DFT results

K2OHBr (P2_1/m), conduction electrons
functional: r²SCAN with spin–orbit coupling
Seebeck coefficient at 600 K and a carrier concentration of 1e+18 cm⁻³: -475 uV/K
Seebeck coefficient at 600 K and a carrier concentration of 1e+19 cm⁻³: -280 uV/K
Seebeck coefficient at 600 K and a carrier concentration of 1e+20 cm⁻³: -111 uV/K

Ba3CaGe2O6 (P-3m1), holes
functional: HSE06 with spin–orbit coupling
Seebeck coefficient at 600 K and a carrier concentration of 1e+18 cm⁻³: 590 uV/K
Seebeck coefficient at 600 K and a carrier concentration of 1e+19 cm⁻³: 393 uV/K
Seebeck coefficient at 600 K and a carrier concentration of 1e+20 cm⁻³: 205 uV/K
Seebeck coefficient at 600 K and a carrier concentration of 1e+21 cm⁻³: 67 uV/K